Computed values

HSE06 predicts that terbium oxytelluride (space group I4/mmm, No. 139) has a high-frequency dielectric constant of 6.16, a refractive index of 2.48, an optical birefringence of 0.299, an optical reflectivity at photon energies below Eg of 0.181 and an electronic part of the polarisability (αel) of 14.6 Å³ per formula unit.
r2SCAN gives In2AgY2 (space group Amm2, No. 38) a second-order elastic constant C44 of 45.4 GPa, a second-order elastic constant C55 of 34.3 GPa and a second-order elastic constant C66 of 38.9 GPa.
r2SCAN+rVV10 shifted to the HSE06 gap gives Zn3TeSe2 (space group Cc, No. 9) a n∞ of 2.57, a high-frequency dielectric constant of 6.62, a n(589 nm) of 2.79, an optical anisotropy Δn in the long-wavelength limit of 0.003, a birefringence value (Δn) at λ = 589 nm of 0.012 and an optical absorption edge at 1 μm⁻¹ (direct transitions only) of 2.35 eV.
r2SCAN gives Mg3Sr4F14 (space group P-62m, No. 189) a position of the strongest Raman peak of 246 cm⁻¹, a strongest Raman peak area as % of total spectral area of 18, a scattering efficiency of the most intense Raman band of 3.0 ×10⁻⁹ per cm per sr, a Raman efficiency (total) of 16 ×10⁻⁹ per cm per sr and an average high-frequency dielectric constant ε∞ of 2.17.
r2SCAN gives LaPd2Si (space group Cmcm) an imaginary part of the interband dielectric function at 3 eV of 12 and an imaginary part of the interband dielectric function at 5 eV of 7.5.
r2SCAN predicts that AgMnBaP (space group P4/nmm, No. 129) has a maximum local spin magnetic moment μ_spin within a sphere of 3.63 μB.
HSE06 predicts that Ca2SrO3 (space group C2/m, No. 12) has a calculated lowest direct bandgap of 5.34 eV and a calculated Eg (with SOC) of 5.06 eV.
r2SCAN+rVV10 predicts that SnLa3O (space group C2/m, No. 12) has a formation enthalpy of -1.66 eV/atom.
r2SCAN+rVV10 predicts that HgIn2Te2 (space group P21/m) has a N_5d(EF) of Hg in states/(eV·Hg atom) of 0.013, a N_5s(EF) of In in states/(eV·In atom) of 0.26, a N_5p(EF) of In in states/(eV·In atom) of 0.19, a N_5s(EF) of Te in states/(eV·Te atom) of 0.023 and a N_5p(EF) of Te in states/(eV·Te atom) of 0.28.
r2SCAN predicts that MnNb2Hf (space group Immm, No. 71) has a λ_dip (reflectance) of 660 nm and a reflectance at the dip minimum of 58 %.
MACE-MPA-0 (machine-learned potential) predicts that LaSc3O6 (space group R-3) has an incompressibility of 119 GPa.
r2SCAN shifted to the HSE06 gap gives PuP4O12 (space group P-1) an index of refraction at 589 nm for light polarized 38° from the c-axis of 1.67, a n (λ = 589 nm, E at 4° to a) of 1.73 and a 589 nm refractive index along an indicatrix axis inclined at 11° to b of 1.74.